Calculated properties

crystal	symmetry	system	functional	remark	result
beryllium selenide	P6$_3$/mmc, #194	under 4 GPa	GLLB-SC	-	harmonic mean of the directional hole effective masses 0.402 m0
MgHF	Pmn2$_1$, #31	-	WC	-	harmonic mean of the directional hole effective masses 1.260 m0; median optical transition energy E$_{med}$ 8.502 eV
BaSe$_2$O$_6$	R3, #146	-	LDA	doubtful	harmonic mean of the directional hole effective masses 1.635 m0
InAl4N5	R-3m	-	mTASK	-	harmonic mean of the directional hole effective masses 0.757 m0
Hg$_8$S$_6$TeSe	Pm, #6	-	HSE06	doubtful: the gap is so narrow that the bands may be inverted	harmonic mean of the directional hole effective masses 0.086 m0
CdLiSeH	R$\bar{3}$m, #166	-	PBEsol	-	harmonic mean of the directional hole effective masses 0.559 m0
calcium pyrotantalate	Fd$\bar{3}$m, #227	-	MVS	-	harmonic mean of the directional hole effective masses 1.714 m0
Lu$_2$AgAsSe$_2$	I$\bar{4}$m2, #119	-	r2SCAN+SOC	-	harmonic mean of the directional hole effective masses 0.969 m0
CCl2F3I	Cmce	-	r2SCAN+D3(BJ)-ATM	-	harmonic mean of the directional hole effective masses 1.402 m0
BaSrGeS4	P21/m	-	HLE16	doubtful	harmonic mean of the directional hole effective masses 1.474 m0
Cd$_4$CaSr$_3$P$_6$	Cm, #8	-	PBEsol	-	harmonic mean of the directional hole effective masses 0.302 m0; mixing energy relative to Sr$_2$Cd$_2$P$_3$ and Ca$_2$Cd$_2$P$_3$ in the C2/m structure 8.446 meV/atom
PbCa$_2$Te$_3$	P$\bar{3}$m1, #164	-	TASK	-	harmonic mean of the directional hole effective masses 0.370 m0
GaAl3As4	P-43m	-	PBEsol	-	harmonic mean of the directional hole effective masses 0.195 m0
Cs2SeF2Br2Cl2	Fmmm	-	rMS-RPBEl	-	harmonic mean of the directional hole effective masses 3.103 m0
NbSc$_2$LiO$_6$	R3, #146	-	optB86b-vdW	doubtful	harmonic mean of the directional hole effective masses 3.421 m0
sodium bisulfide	Pmc2$_1$, #26	-	TASK	doubtful	harmonic mean of the directional hole effective masses 1.986 m0